{"formula": "TiCs3S3", "sg": "P2_1/c", "xc": "r2SCAN+rVV10", "E above hull [meV atom⁻¹]": 0.0, "cohesion energy [eV per atom]": 3.90, "calculated density [g/cm^3]": 3.80}
{"formula": "AlAgMg", "sg": "Pnma", "xc": "DFT-r2SCAN", "CIELAB lightness": 84, "CIE a*": -2, "colour coordinate b*": -7, "C*ab": 7}
{"formula": "delafossite CuInO2", "sg": "R-3m", "case": "-0.5% uniaxial strain along [0001]", "xc": "DFT-PBEsol", "energy difference ΔE with respect to the unstrained lattice [meV atom⁻¹]": 0.304, "uniaxial stress σ (positive in tension) [GPa]": -1.249}
{"formula": "RhFeBaO6", "sg": "P312", "case": "T/K = 600", "xc": "r2SCAN+U", "phonon thermal conductivity (κph) [W/(m·K)]": 2.9, "kL (no isotope scattering) [W/(m·K)]": 2.9, "lattice thermal conductivity at a grain size of 100 nm [W/(m·K)]": 2.5, "lattice heat diffusivity [mm²/s]": 1.1, "constant-volume volumetric heat capacity ρc_v [MJ/(m³ K)]": 2.72, "heat-capacity-weighted anharmonic phonon linewidth as a percentage of frequency": 3.5}
{"formula": "ordered Rb0.5K0.5C", "sg": "Pmm2", "xc": "PET-OMAD-S (machine-learned potential)", "V/N [Å3/atom]": 25.7}
{"formula": "Mn2Ge", "sg": "P6_3/mmc", "case": "+1% equibiaxial strain in (0001), other strain components zero", "xc": "PBEsol+DMFT", "theoretical bandgap energy [eV]": 0.00}
{"formula": "AgGeSbO5", "sg": "C2/c", "case": "T/K = 300", "xc": "DFT-r2SCAN", "lattice thermal conductivity κL in the a direction [W/(m·K)]": 3.0, "κL along b [W/(m·K)]": 2.5, "lattice thermal conductivity along [001] [W/(m·K)]": 2.6}
{"formula": "BiAgSrF6", "sg": "P4_2nm", "xc": "DFT-r2SCAN", "Ag-site Vzz [×10²¹ V/m²]": 6.10, "η of the EFG at Ag": 0.78, "Sr-site Vzz [×10²¹ V/m²]": 5.39, "η of the EFG at Sr": 0.60, "magnitude of CQ(Sr) [MHz]": 39.8, "highest Sr NQR frequency [MHz]": 6.43}
{"formula": "RuTiSrBaO6", "sg": "F-43m", "xc": "rVV10", "net magnetic moment μ [μB per atom]": 0.20}
{"formula": "matlockite-type strontium chloride fluoride", "sg": "P4/nmm", "case": "missing Sr atom", "xc": "r2SCAN with HSE06 band edges", "ZPL of the conduction-band-to-defect transition (initial charge state 0) [eV]": 5.50, "structural relaxation energy after a defect of charge 0 captures an electron [eV]": 3.04, "mean phonon energy ħω for electron capture at q = 0 [meV]": 51, "configuration-coordinate crossing-point barrier for electron capture by the 0 charge state [eV]": 0.50, "Eem (radiative e⁻ capture, initial charge 0) [eV]": 2.46, "emission FWHM at 300 K for electron capture in charge state 0 [eV]": 1.07}
{"formula": "AgHgBrF2", "sg": "P21/m", "xc": "r2SCAN+rVV10", "electron effective mass mn* (density of states) [m₀]": 0.33, "effective density of states in the conduction band at 300 K [cm^-3]": 4.8e+18, "energy separation to the next conduction band [eV]": 1.95, "hole effective mass mp* [m₀]": 3.4, "m*_DOS,h [m₀]": 8.5, "valence-band effective DOS at 300 K [cm^-3]": 6.2e+20}
{"formula": "monoclinic lanthanum orthovanadate", "case": "H interstitial", "xc": "the study of a defect in HSE06 (with r2SCAN's lattice and size correction)", "donor ionisation energy EC − ED calculated with HSE06 [eV]": 1.79, "HSE06 depth of the defect's deepest level from the nearer band edge [eV]": 1.79, "HSE06 formation energy of H_i⁺ at the VBM (H2 gas reference) [eV]": -2.53}
{"formula": "KAg5S3", "sg": "P-62c", "case": "Cd on Ag's site, site 6h at 0.36 0.36 0.25, in the growth that favours it most", "xc": "r2SCAN with HSE06 band edges", "formation energy at the VBM for charge state +1 [eV]": -0.16, "formation energy at the VBM for charge state 0 [eV]": 1.02}
{"formula": "In3AsO4", "sg": "P63", "xc": "DFT-r2SCAN", "theoretical lowest direct band-gap energy E_dir [eV]": 1.604}
{"formula": "elpasolite cesium sodium yttrium fluoride", "sg": "Fm-3m", "case": "T/K = 300", "xc": "DFT-r2SCAN", "cubic anharmonic force as a percentage of the harmonic force at classical thermal displacements": 25, "percentage of the inverse lifetime of heat-carrying phonons due to four-phonon collisions": 17, "percent of lattice heat conduction due to interband phonon tunneling": 21}
{"formula": "GdNaK2F6", "sg": "Fm-3m", "xc": "DFT-HSE06", "theoretical bandgap energy [eV]": 8.05}